Computed values

r²SCAN run on Ba3Zn4Ga2 [C2/m] finished: cell volume V = 495.7 Å³, number of atoms in the cell = 18
HSE06 run on Au₂BiSr₂ [No. 65] finished: cell volume V (10 atoms) = 286.9 Å³
r²SCAN run on SrCaAl4O8 [Imm2] finished: cell volume V (28 atoms) = 355.6 Å³
optB86b-vdW run on rock-salt AsSn finished: cell volume V (8 atoms) = 192.4 Å³, volume per atom = 24.05 Å³
PBE run on FeLa₂MnSn₂ [No. 115] finished: cell volume V (6 atoms) = 153.5 Å³
r2SCAN+rVV10 run on Ga₃In₅N₈ [No. 8] finished: cell volume V = 441.5 Å³, number of formula units Z = 2
HSE06 run on C₂Ge₂Nb₃Sn [No. 25] finished: cell volume V = 148.8 Å³, number of formula units Z = 1, volume per atom = 18.61 Å³
LDA run on VRuCoSi3 [R3m] finished: cell volume V (hexagonal axes, Z = 3) = 245.9 Å³
r²SCAN run on Co₅Pt [No. 189] finished: cell volume V (6 atoms) = 69.30 Å³, volume per atom = 11.55 Å³
r²SCAN run on La3Tl [Pm-3m] finished: cell volume V = 130.9 Å³, number of atoms in the cell = 4
r2SCAN+D3(BJ) run on Sn3S4Se2 [R3] finished: cell volume V (hexagonal axes, 27 atoms) = 651.3 Å³, volume per atom = 24.12 Å³
r2SCAN+rVV10 run on Br₆GeZn₂ [No. 15] finished: cell volume V (Z = 4) = 1058 Å³, volume per atom = 29.40 Å³
r2SCAN+rVV10 run on SrTiF5 [C2/c] finished: cell volume V (Z = 4) = 457.3 Å³
r2SCAN+rVV10 run on Br₃LiTl₂ [No. 63] finished: cell volume V = 713.3 Å³, number of atoms in the cell = 24
PBE run on B₇Cr₃Ho₃P [No. 25] finished: cell volume V (14 atoms) = 165.3 Å³
HSE06 run on AuGa₂ [No. 72] finished: cell volume V (12 atoms) = 215.9 Å³
r²SCAN run on F₇Li₄Sb [No. 216] finished: cell volume V = 653.8 Å³, number of atoms in the cell = 48
r²SCAN run on BaS₂ [No. 15] finished: cell volume V (12 atoms) = 357.7 Å³
HISS run on RuCo2NiRh2Al6 [Pmm2] finished: cell volume V (Z = 1) = 145.5 Å³
vdW-DF3-opt2 run on BaMoS₄ [No. 88] finished: cell volume V = 663.6 Å³, number of formula units Z = 4, volume per atom = 27.65 Å³
rev-vdW-DF2 run on Ga2AlN2Sb [P3m1] finished: cell volume V (Z = 1) = 97.49 Å³
PBEsol run on AsGeNiZr [No. 129] finished: cell volume V (Z = 2) = 125.7 Å³
r2SCANh run on MgO₄SiV [No. 74] finished: cell volume V = 268.8 Å³, number of formula units Z = 4
rigid-ion Morse (force field) run on rutile SnO2 [P42/mnm] finished: cell volume V (6 atoms) = 71.80 Å³